DFT results

- 1T-S2Ta (space group P-3m1): r2SCAN+D3(BJ) a-axis length 3.364 Å, unit-cell edge length c 5.922 Å, D_calc 7.013 g/cc, mean distance to the closest neighbouring atom 2.465 Å, shortest S–neighbor distance in the first coordination shell 2.465 Å, maximum distance from S to its first-shell neighbors 2.465 Å [experimental value: a = 3.346, c = 5.859 Å (1T), density = 7.16 g/cm³ (1s, x-ray)]
- B2 CdSc, (111) surface, terminated by half a plane of Cd over Sc: r²SCAN direction-averaged surface stress (tensile positive) 1.1 N/m
- rhombohedral P2SeY4 (space group R-3m): r2SCAN+rVV10 B0 72 GPa
- orthorhombic InP3Si (space group Pnma): r²SCAN energy above hull (E_hull) 19 meV/atom, atomization energy per atom 3.67 eV/atom, D_calc 3.82 g/cc
- orthorhombic AuCuSi2Ti2 (space group Pmn21), (120) surface, slab: large: the study of adsorption in BEEF-vdW (on RPBE's structures) BEEF-vdW ensemble spread of the H* binding energy 0.06 eV
- cubic AlNiSb (space group F-43m): HSE06 volume per atom 17.1 Å³ per atom
- orthorhombic LuNbO3 (space group Ima2): r2SCAN+rVV10 calculated bandgap energy 1.65 eV
- tetragonal Ge2Pd2Sr (space group I4/mmm): r²SCAN volume per atom 19.9 Å³ per atom
- GaAs on Ge(001) with Sn incorporated on Ge sites at the interface, 1.55×10¹⁴ cm⁻²: r²SCAN energy of segregation from the germanium interior to the interface -0.20 eV, shift in band alignment of GaAs with respect to germanium -0.01 eV
- rhombohedral KLa5O18Ti5 (space group R3): PBEsol elastic shear modulus 81 GPa, Young's modulus 210 GPa
- trigonal SiO2(10-10)/cubic LaAlO3(110) interface: r2SCAN+rVV10 minimum interfacial distance 1.60 Å
- TiMoB2 (space group Pmc21): r²SCAN Ti 3d PDOS at EF (states/eV/Ti atom) 0.24, Mo 4d PDOS at EF (states/eV/Mo atom) 0.31, B 2p PDOS at EF (states/eV/B atom) 0.033
- trigonal BaO3Ru (space group P3m1): r²SCAN Ru–O nearest-neighbor distance 1.99 Å, Ba–O nearest-neighbor distance 2.82 Å
- trigonal Al3As2In3P4 (space group P3m1): GFN1-xTB (tight binding) (remark: without LO-TO splitting) maximum zone-center phonon frequency (no LO-TO splitting) 408 cm-1
- trigonal Se6V5 (space group P-31m): r2SCAN+rVV10 D_calc 5.84 g/cc, energy above the lowest-energy combination of other phases 9 meV/atom, atomization energy per atom 4.77 eV/atom
- alpha-MoO3, niobium-on-molybdenum substitution: r2SCAN+rVV10 with HSE06 band edges (remark: further charges may be stable) zero-phonon transition energy for electron capture by the q = 0 defect 2.10 eV, relaxation energy for electron capture in charge state 0 1.10 eV, average vibrational quantum for electron capture by a centre of charge 0 72 meV, lower limit on the Huang–Rhys factor for electron capture by a center of charge 0 15.3, classical activation energy for non-radiative electron capture by a centre of charge 0 0.23 eV, emission peak energy for radiative electron capture in charge state 0 1.00 eV